DFT results

compound	symmetry	method	result
zinc-blende HgSe	F-43m	r2SCAN+rVV10	volume of the conventional unit cell 232.2 Å³; number of formula units Z 4; volume per atom 29.03 Å³
Co2Ge3PdPtSi	Pm	PBE	volume of the conventional unit cell 116.5 Å³; number of formula units Z 1
CrGe4	Im-3m	HISS	volume of the conventional unit cell 187.0 Å³; number of atoms in the cell 10
Sn	Ia-3	PET-OMat-S (machine-learned potential)	volume of the conventional unit cell 526.5 Å³; number of atoms in the cell 16
CaO3Zn2	Immm	rigid-ion Morse (force field)	volume of the conventional unit cell 133.4 Å³; number of formula units Z 2
As2In3N	Imm2	MACE-MPA-0 (machine-learned potential)	volume of the conventional unit cell (Z = 2) 289.3 Å³
B2BiLuO6	P21/c	r2SCAN	volume of the conventional unit cell 221.8 Å³; number of formula units Z 2
Ag2Fe6PdPt	P4mm	r2SCAN	volume of the conventional unit cell (Z = 1) 139.1 Å³